Simulation summary

With DFT-PBEsol, we obtain for Ag2CaSnS4 (I-42m) a cell volume V (Z = 2) of 395.9 Å³.

Calculations on Ag$_{2}$AuPt (C2/m, no. 12) with EAM (force field) yield a unit cell volume (8 atoms) of 128.0 Å³.